Calculated properties

| Formula | Symmetry | Functional | Result |
|---|---|---|---|
| BaZnSi3 | I4mm, #107 | r2SCAN | unit-cell volume 205.8 Å³; number of formula units Z 2; volume per atom 20.58 Å³ |
| Ta3I7 | Cmce, #64 | rev-vdW-DF2 | unit-cell volume (80 atoms) 2759 Å³; volume per atom 34.49 Å³ |
| InNb3O6 | P21 | r2SCAN | unit-cell volume 1091 Å³; number of atoms in the cell 80 |
| HfZr3Pt2 | P4mm | mBEEF | unit-cell volume 116.2 Å³; number of atoms in the cell 6 |
| GaBAs2 | P-4m2, #115 | PBEsol | unit-cell volume 71.33 Å³; number of atoms in the cell 4 |
| InGa3Sb4 | P-43m | PBE | unit-cell volume 251.6 Å³; number of formula units Z 1; volume per atom 31.46 Å³ |
| NiAu3Al8 | Pm-3m, #221 | EAM (force field) | unit-cell volume 228.3 Å³; number of formula units Z 1 |
| MgCdZnO3 | P3m1, #156 | r2SCAN-L | unit-cell volume (Z = 1) 80.00 Å³ |
| CuSi2 | Cmce, #64 | optB86b-vdW | unit-cell volume (Z = 4) 175.4 Å³ |
| Ag4SrP2 | R-3m, #166 | r2SCAN | unit-cell volume (hexagonal axes) 417.2 Å³; number of formula units Z 3 |
| AgHg2GaTe4 | Pm | HSE06+D3 | unit-cell volume 251.1 Å³; number of atoms in the cell 8 |
| Pb2BiTaO6 | P4/mmm, #123 | PBE | unit-cell volume 156.7 Å³; number of atoms in the cell 10; volume per atom 15.67 Å³ |